Boltzmann equation in PET-OMat, on a structure that the potential relaxed and DFT didn't predicts that NiPd₄O₅ [P4₂/m] (temperature: 300) has a mean width of the phonons, as a share of their frequency, at 300 K by the Boltzmann equation in a learned potential of 0.47 %, a share of the lattice thermal conductivity that is tunnelling between modes at 300 K by the Boltzmann equation in a learned potential of 0.78 %, a share of the heat-carrying phonons' scattering that is by four-phonon collisions at 300 K by the Boltzmann equation in a learned potential of 10.1 % and a free path beyond which half of the heat is carried at 300 K by the Boltzmann equation in a learned potential of 147.9 nm.
Boltzmann equation in PET-OMat, on a structure that the potential relaxed and DFT didn't predicts that alpha-Gd₂Mo₃O₁₂ (temperature: 300) has a mean width of the phonons, as a share of their frequency, at 300 K by the Boltzmann equation in a learned potential of 2.68 %, a share of the lattice thermal conductivity that is tunnelling between modes at 300 K by the Boltzmann equation in a learned potential of 19.20 %, a share of the heat-carrying phonons' scattering that is by four-phonon collisions at 300 K by the Boltzmann equation in a learned potential of 5.1 % and a free path beyond which half of the heat is carried at 300 K by the Boltzmann equation in a learned potential of 18.3 nm.
Boltzmann equation in PET-MAD, on a structure that the potential relaxed and DFT didn't gives TlHf₂P₃O₁₂ [R-3c] (temperature: 300) a mean width of the phonons, as a share of their frequency, at 300 K by the Boltzmann equation in a learned potential of 8.05 %.